Computed values

## SrAu2In2 (Pnma)
DFT-r2SCAN results
V_zz(Sr): 2.09 ×10²¹ V/m²
quadrupole asymmetry parameter for strontium: 0.15
unsigned quadrupole coupling constant (QCC) of Sr: 15.4 MHz
highest Sr NQR frequency: 2.56 MHz

## Cr3SnS8 (chromium tin sulfide) (R-3m, No. 166)
DFT-r2SCAN results
V_zz(Cr): -1.95 ×10²¹ V/m²
quadrupole asymmetry parameter for chromium: 0.45
unsigned quadrupole coupling constant (QCC) of Cr: 7.09 MHz
highest Cr NQR frequency: 3.66 MHz
V_zz(Sn): -4.30 ×10²¹ V/m²
quadrupole asymmetry parameter for tin: 0.00

## Na3SrEu2BiSb2 (Amm2)
r²SCAN+rVV10 results
V_zz(Sb): 0.89 ×10²¹ V/m²
quadrupole asymmetry parameter for antimony: 0.14
unsigned quadrupole coupling constant (QCC) of Sb: 11.6 MHz
highest Sb NQR frequency: 3.48 MHz

## DyTiGe (P4/nmm)
DFT-r2SCAN results
V_zz(Ti): -0.48 ×10²¹ V/m²
quadrupole asymmetry parameter for titanium: 0.00
unsigned quadrupole coupling constant (QCC) of Ti: 2.86 MHz
highest Ti NQR frequency: 0.612 MHz
V_zz(Ge): 1.43 ×10²¹ V/m²
quadrupole asymmetry parameter for germanium: 0.00

## K2GeO2S (C2/m, No. 12)
DFT-r2SCAN results
V_zz(Ge): 11.8 ×10²¹ V/m²
quadrupole asymmetry parameter for germanium: 0.85
unsigned quadrupole coupling constant (QCC) of Ge: 55.9 MHz
highest Ge NQR frequency: 8.75 MHz
V_zz(S): 16.1 ×10²¹ V/m²
quadrupole asymmetry parameter for sulfur: 0.19

## Fr4US5 (francium uranium sulfide) (I4, No. 79)
r²SCAN+rVV10 results
V_zz(Fr): -14.3 ×10²¹ V/m²
quadrupole asymmetry parameter for francium: 0.84
V_zz(U): 61.9 ×10²¹ V/m²
quadrupole asymmetry parameter for uranium: 0.00

## SnGe2O4 (P4_2/mbc, No. 135)
DFT-r2SCAN results
V_zz(Sn): 2.55 ×10²¹ V/m²
quadrupole asymmetry parameter for tin: 0.82
V_zz(Ge): -12.9 ×10²¹ V/m²
quadrupole asymmetry parameter for germanium: 0.20
unsigned quadrupole coupling constant (QCC) of Ge: 61.1 MHz
highest Ge NQR frequency: 10.2 MHz

## RbLaMgTe3 (rubidium lanthanum magnesium telluride) (Cmcm, No. 63)
r²SCAN+rVV10 results
V_zz(Rb): -0.47 ×10²¹ V/m²
quadrupole asymmetry parameter for rubidium: 0.80
unsigned quadrupole coupling constant (QCC) of Rb: 1.52 MHz
highest Rb NQR frequency: 0.837 MHz
V_zz(La): 5.70 ×10²¹ V/m²
quadrupole asymmetry parameter for lanthanum: 0.24

## TlLaCdBr6 (thallium lanthanum cadmium bromide) (P-31c, No. 163)
r²SCAN+rVV10 results
V_zz(Cd): -0.78 ×10²¹ V/m²
quadrupole asymmetry parameter for cadmium: 0.00
V_zz(Br): -11.6 ×10²¹ V/m²
quadrupole asymmetry parameter for bromine: 1
unsigned quadrupole coupling constant (QCC) of Br: 86.7 MHz
highest Br NQR frequency: 50.0 MHz

## SrRhGeN (P4/nmm, No. 129)
DFT-r2SCAN results
V_zz(Sr): -0.86 ×10²¹ V/m²
quadrupole asymmetry parameter for strontium: 0.00
unsigned quadrupole coupling constant (QCC) of Sr: 6.36 MHz
highest Sr NQR frequency: 1.06 MHz
V_zz(Rh): 8.50 ×10²¹ V/m²
quadrupole asymmetry parameter for rhodium: 0.00

## ordered Hf0.5Ti0.5Ta0.5Nb0.5 (P4mm, No. 99)
DFT-r2SCAN results
V_zz(Hf): -7.12 ×10²¹ V/m²
quadrupole asymmetry parameter for hafnium: 0.00
unsigned quadrupole coupling constant (QCC) of Hf: 580 MHz
highest Hf NQR frequency: 124 MHz
V_zz(Ti): 0.42 ×10²¹ V/m²
quadrupole asymmetry parameter for titanium: 0.00

## perovskite RbYbF3
DFT-r2SCAN results
V_zz(Rb): 0.00 ×10²¹ V/m²
V_zz(Yb): 0.00 ×10²¹ V/m²
V_zz(F): 1.06 ×10²¹ V/m²
quadrupole asymmetry parameter for fluorine: 0.00

## CdFe3(CO3)4 (P1)
r²SCAN+U results
V_zz(Cd): -3.65 ×10²¹ V/m²
quadrupole asymmetry parameter for cadmium: 0.08

## LiSmCu2P2 (lithium samarium copper phosphide) (P-3m1, No. 164)
DFT-r2SCAN results
V_zz(Li): 0.02 ×10²¹ V/m²
V_zz(Cu): 3.34 ×10²¹ V/m²
quadrupole asymmetry parameter for copper: 0.00
unsigned quadrupole coupling constant (QCC) of Cu: 17.8 MHz
highest Cu NQR frequency: 8.89 MHz
V_zz(P): -0.10 ×10²¹ V/m²

## CaSc3In4 intermetallic (R-3m, No. 166)
DFT-r2SCAN results
V_zz(Ca): 0.45 ×10²¹ V/m²
quadrupole asymmetry parameter for calcium: 0.00
unsigned quadrupole coupling constant (QCC) of Ca: 0.444 MHz
highest Ca NQR frequency: 0.095 MHz

## Ti3Fe4Ge4 (Immm)
DFT-r2SCAN results
V_zz(Fe): -2.37 ×10²¹ V/m²
quadrupole asymmetry parameter for iron: 0.21

## AgAuSn6 intermetallic (R-3, No. 148)
DFT-r2SCAN results
V_zz(Ag): 6.26 ×10²¹ V/m²
quadrupole asymmetry parameter for silver: 0.01
V_zz(Sn): -6.48 ×10²¹ V/m²
quadrupole asymmetry parameter for tin: 0.12

## NbAs (niobium arsenide) (Pnma, No. 62)
DFT-r2SCAN results
V_zz(Nb): 3.09 ×10²¹ V/m²
quadrupole asymmetry parameter for niobium: 0.79
unsigned quadrupole coupling constant (QCC) of Nb: 23.9 MHz
highest Nb NQR frequency: 3.77 MHz
V_zz(As): -6.32 ×10²¹ V/m²
quadrupole asymmetry parameter for arsenic: 0.68

## SnV3O9 (tin vanadium oxide) (Cc, No. 9)
r²SCAN+U results
V_zz(Sn): 1.98 ×10²¹ V/m²
quadrupole asymmetry parameter for tin: 0.71

## FeNi2Pd6 intermetallic (P-3, No. 147)
DFT-r2SCAN results
V_zz(Pd): 2.85 ×10²¹ V/m²
quadrupole asymmetry parameter for palladium: 0.48
unsigned quadrupole coupling constant (QCC) of Pd: 45.5 MHz
highest Pd NQR frequency: 13.1 MHz

## Mg4Ga2Al5 intermetallic (P2/m, No. 10)
DFT-r2SCAN results
V_zz(Ga): 4.64 ×10²¹ V/m²
quadrupole asymmetry parameter for gallium: 0.13
unsigned quadrupole coupling constant (QCC) of Ga: 19.2 MHz
highest Ga NQR frequency: 9.63 MHz

## Ag2Ni2AsO6 (C2/m, No. 12)
r²SCAN+U results
V_zz(As): -7.68 ×10²¹ V/m²
quadrupole asymmetry parameter for arsenic: 0.30
unsigned quadrupole coupling constant (QCC) of As: 57.7 MHz
highest As NQR frequency: 29.3 MHz

## KTl2WCl8 (potassium thallium tungsten chloride) (P2/m, No. 10)
r²SCAN+U+rVV10 results
V_zz(W): 12.6 ×10²¹ V/m²
quadrupole asymmetry parameter for tungsten: 0.07

## Sr2Au6Al3 (R-3c)
DFT-r2SCAN results
V_zz(Sr): 2.56 ×10²¹ V/m²
quadrupole asymmetry parameter for strontium: 0.00
unsigned quadrupole coupling constant (QCC) of Sr: 18.9 MHz
highest Sr NQR frequency: 3.14 MHz
V_zz(Al): -1.36 ×10²¹ V/m²
quadrupole asymmetry parameter for aluminum: 0.54

## NaTl2AlBr6 (sodium thallium aluminum bromide) (P-3m1, No. 164)
r²SCAN+rVV10 results
V_zz(Al): -0.068 ×10²¹ V/m²
quadrupole asymmetry parameter for aluminum: 0.00
unsigned quadrupole coupling constant (QCC) of Al: 0.240 MHz
highest Al NQR frequency: 0.072 MHz
V_zz(Br): 18.3 ×10²¹ V/m²
quadrupole asymmetry parameter for bromine: 0.28

## Ba2AgAuAs2 (P-6m2)
r²SCAN+rVV10 results
V_zz(Ba): -2.43 ×10²¹ V/m²
quadrupole asymmetry parameter for barium: 0.00
unsigned quadrupole coupling constant (QCC) of Ba: 13.8 MHz
highest Ba NQR frequency: 6.92 MHz
V_zz(Ag): 22.2 ×10²¹ V/m²
quadrupole asymmetry parameter for silver: 0.00

## Rb4Sr3UO8 (rubidium strontium uranium oxide) (R-3m, No. 166)
DFT-r2SCAN results
V_zz(Sr): 14.5 ×10²¹ V/m²
quadrupole asymmetry parameter for strontium: 0.64
unsigned quadrupole coupling constant (QCC) of Sr: 107 MHz
highest Sr NQR frequency: 17.2 MHz
V_zz(U): 25.8 ×10²¹ V/m²
quadrupole asymmetry parameter for uranium: 0.00

## C9H8OS (P2_12_12_1, No. 19)
r²SCAN+rVV10 results
V_zz(O): 16.4 ×10²¹ V/m²
quadrupole asymmetry parameter for oxygen: 0.25
unsigned quadrupole coupling constant (QCC) of O: 10.1 MHz
highest O NQR frequency: 3.00 MHz
V_zz(S): -18.9 ×10²¹ V/m²
quadrupole asymmetry parameter for sulfur: 0.27

## Ti5Ru6Al intermetallic (Immm, No. 71)
DFT-r2SCAN results
V_zz(Al): 0.04 ×10²¹ V/m²

## Pr5Zr3Ni16As12 (P-62m)
DFT-r2SCAN results
V_zz(Zr): -4.40 ×10²¹ V/m²
quadrupole asymmetry parameter for zirconium: 0.27
unsigned quadrupole coupling constant (QCC) of Zr: 18.7 MHz
highest Zr NQR frequency: 5.54 MHz

## Ba3Rh2Al3 intermetallic (Pnma, No. 62)
DFT-r2SCAN results
V_zz(Rh): 9.04 ×10²¹ V/m²
quadrupole asymmetry parameter for rhodium: 0.50

## Rh2Te3 (rhodium telluride) (R-3c, No. 167)
DFT-r2SCAN results
V_zz(Rh): 1.34 ×10²¹ V/m²
quadrupole asymmetry parameter for rhodium: 0.00
V_zz(Te): -18.6 ×10²¹ V/m²
quadrupole asymmetry parameter for tellurium: 0.13